First-principles data

BaCr2As2 (001) surface (space group I4/mmm, tetragonal), terminated by a half layer of Ba over As | r²SCAN | Cr magnetic moment (topmost sites, within atomic spheres) 3.18 μB
CaCuP4O12 (11-1) surface (space group C2/c, monoclinic), terminated by O (out of PO) over a half layer of P, 3 O, P (out of PO) and O | r²SCAN | Cu magnetic moment (topmost sites, within atomic spheres) 0.72 μB
LuWO4 (010) surface (space group P2/c, monoclinic), terminated by 2 O over Lu | r²SCAN+U | W magnetic moment (topmost sites, within atomic spheres) 0.37 μB
Cu(BF4)2 (space group C2/m), (010) surface, ending in 2 F over CuB2F4 | r²SCAN+rVV10 | Cu magnetic moment (topmost sites, within atomic spheres) 0.77 μB
Ho2Cu(SO4)2(TeO3)2 (011) surface (space group P-1, triclinic), terminated by a half layer of O over a half layer of S2O2, O, a half layer of O and Ho | r²SCAN (remark: 4f moments left out) | Cu magnetic moment (topmost sites, within atomic spheres) 0.67 μB
Sc3CoIn2 (101) surface (space group P4/mmm, tetragonal), terminated by Sc over In | r²SCAN | Sc magnetic moment (topmost sites, within atomic spheres) 0.23 μB | Co magnetic moment (topmost sites, within atomic spheres) 1.09 μB
O3-sodium chromite (10-11) surface, terminated by a half layer of Na over O | r²SCAN+U | Cr magnetic moment (topmost sites, within atomic spheres) 2.34 μB
SrCo2Ge2 (101) surface (space group I4/mmm, tetragonal), terminated by Ge over Co | r²SCAN | Co magnetic moment (topmost sites, within atomic spheres) 1.56 μB
W(PO4)F (110) surface (space group C2/c, monoclinic), terminated by a half layer of W over F | r²SCAN+U | W magnetic moment (topmost sites, within atomic spheres) 1.02 μB
SrNi(SeO4)2 (0001) surface (space group R-3, rhombohedral), terminated by a half layer of Sr over O | r²SCAN+U | Ni magnetic moment (topmost sites, within atomic spheres) 1.73 μB
C15 LuFe2 (100) surface, terminated by a half layer of Fe over Lu | r²SCAN | Fe magnetic moment (topmost sites, within atomic spheres) 2.85 μB | Lu magnetic moment (topmost sites, within atomic spheres) 0.31 μB
GdCoC (101) surface (space group P42/mmc, tetragonal), terminated by a half layer of Co over Gd | r²SCAN | Co magnetic moment (topmost sites, within atomic spheres) 1.44 μB | Gd magnetic moment (topmost sites, within atomic spheres) 6.94 μB
MgCr2O4 (space group Cmcm), (130) surface, ending in O over Mg | r²SCAN+U | Cr magnetic moment (topmost sites, within atomic spheres) 2.37 μB
InTiVF6 (001) surface (space group C2/c, monoclinic), terminated by a half layer of In over 3 F | r²SCAN+U | Ti magnetic moment (topmost sites, within atomic spheres) 0.71 μB | V magnetic moment (topmost sites, within atomic spheres) 2.25 μB
AgSiTeO6 (110) surface (space group C2/c, monoclinic), terminated by Si over 2 O (out of TeO2), O, O, Te (out of TeO2) and Ag2O4 | r²SCAN | Ag magnetic moment (topmost sites, within atomic spheres) 0.39 μB
MnPdGe (10-10) surface (space group P-62m, hexagonal), terminated by Mn over Ge | r²SCAN | Mn magnetic moment (topmost sites, within atomic spheres) 4.01 μB
C15 NpOs2 (111) surface, terminated by a half layer of Os over Np | r²SCAN | Os magnetic moment (topmost sites, within atomic spheres) 0.14 μB | Np magnetic moment (topmost sites, within atomic spheres) 3.77 μB
Ruddlesden–Popper La4Co3O10 (100) surface (space group P21/c, monoclinic), terminated by O over La | r²SCAN | Co magnetic moment (topmost sites, within atomic spheres) 2.10 μB
perovskite gadolinium orthogallate (110) surface, terminated by O over a half layer of O and Gd | r²SCAN | Gd magnetic moment (topmost sites, within atomic spheres) 6.79 μB
BaMgMnF7 (10-3) surface (space group P21/c, monoclinic), terminated by a half layer of BaMgMnF7 over BaMgMnF7 and BaMgMnF7 | r²SCAN+U | Mn magnetic moment (topmost sites, within atomic spheres) 3.18 μB
rhodonite (manganese metasilicate) (space group P-1, triclinic), (1-11)-oriented surface, terminated by O (out of MnO2) over Mn (out of MnSiO2), O (out of MnO), Mn (out of MnO), SiO2 (out of MnSiO2), O, MnO (out of MnO2) and MnSiO | r²SCAN+U | Mn magnetic moment (topmost sites, within atomic spheres) 3.96 μB
EuCr2As2 (space group I4/mmm), (001) surface, ending in half a plane of Eu over As | r²SCAN | Eu magnetic moment (topmost sites, within atomic spheres) 6.81 μB | Cr magnetic moment (topmost sites, within atomic spheres) 3.13 μB
YAg2CuF8 (011) surface (space group P-1, triclinic), terminated by a half layer of Cu over F | r²SCAN | Cu magnetic moment (topmost sites, within atomic spheres) 0.77 μB
Ni5Pt3 (110) surface (space group Cmmm, orthorhombic), terminated by a half layer of Ni over NiPt | r²SCAN | Ni magnetic moment (topmost sites, within atomic spheres) 1.04 μB | Pt magnetic moment (topmost sites, within atomic spheres) 0.36 μB